First-principles data

IrTb6I10 (space group P-1, triclinic) by r2SCAN+rVV10 → ΔE to next VB (same spin) 0.01 eV